Simulation summary

Q: What does r2SCAN give for intermetallic YZrRh (space group Pnma)?
A: The states at the Fermi level per eV per atom of its element (Y 4d) is 0.79, the states at the Fermi level per eV per atom of its element (Zr 4d) is 1.08 and the states at the Fermi level per eV per atom of its element (Rh 4d) is 0.26.

Task: estimate the r2SCAN result for Y2Sc4In3C3 (space group C2/c).
Answer: states at the Fermi level per eV per atom of its element (Y 4d) 0.40, states at the Fermi level per eV per atom of its element (Sc 3d) 0.53, states at the Fermi level per eV per atom of its element (In 5s) 0.075, states at the Fermi level per eV per atom of its element (In 5p) 0.73 and states at the Fermi level per eV per atom of its element (C 2p) 0.11